r2SCAN+rVV10 predicts that NiAs-type PdTe has a cell volume of 85.72 Å³, a number of atoms in the cell of 4 and a volume per atom of 21.43 Å³.

MACE-MPA-0 (machine-learned potential) predicts that CoFe<sub>3</sub>Pt<sub>4</sub> (I4/mmm) (remark: not the ground state) has a cell volume (Z = 2) of 223.3 Å³.

r2SCAN meta-GGA gives Th2MgCu2P4 (R-3m) a cell volume (hexagonal axes, 27 atoms) of 545.1 Å³.

optB88-vdW gives half-Heusler IrSbTi (F-43m) a cell volume (Z = 4) of 237.4 Å³.

LAK predicts that PdGeSi (I4mm) has a cell volume (6 atoms) of 98.34 Å³.

DFT (PBE) gives hexagonal Na<sub>3</sub>Sb (P6<sub>3</sub>/mmc) a cell volume of 238.6 Å³ and a number of atoms in the cell of 8.

r2SCAN+U gives MnO<sub>13</sub>Pb<sub>4</sub>Sb<sub>3</sub> (Cm) a cell volume (Z = 2) of 581.7 Å³ and a volume per atom of 13.85 Å³.

DFT (PBEsol) predicts that Mg<sub>2</sub>OSc<sub>6</sub> (Fm-3m) has a cell volume (36 atoms) of 730.9 Å³.

DFT (PBE) gives PbZnTe2 (R-3m) a cell volume (hexagonal axes) of 351.8 Å³, a number of formula units Z of 3 and a volume per atom of 29.32 Å³.

r2SCAN meta-GGA gives AgC<sub>2</sub>K<sub>2</sub>O<sub>6</sub> (C2/m) a cell volume (22 atoms) of 314.4 Å³ and a volume per atom of 14.29 Å³.

r2SCAN meta-GGA predicts that AsBe<sub>2</sub>P<sub>3</sub>Sn<sub>2</sub> (C2) has a cell volume of 327.0 Å³ and a number of formula units Z of 2.

PET-OMAD-S (machine-learned potential) predicts that Cu<sub>2</sub>Hf<sub>4</sub>Ti<sub>3</sub>Zr<sub>3</sub> (R-3m) has a cell volume (hexagonal axes) of 681.5 Å³ and a number of atoms in the cell of 36.

HSE06 hybrid DFT gives AlAs<sub>2</sub>B (P-4m2) a cell volume of 143.6 Å³ and a number of atoms in the cell of 8.

PET-MAD (a learned potential that was trained on r2SCAN), at its own relaxed structure and not DFT's predicts that C15 LaPt<sub>2</sub> has a cell volume (Z = 8) of 480.7 Å³.

DFT (PBEsol) gives O<sub>6</sub>Sc<sub>2</sub>SrZr (P4/mmm) a cell volume (10 atoms) of 124.1 Å³.

r2SCAN meta-GGA gives Fr<sub>2</sub>O<sub>3</sub>Po (P2<sub>1</sub>/c) a cell volume (24 atoms) of 648.5 Å³ and a volume per atom of 27.02 Å³.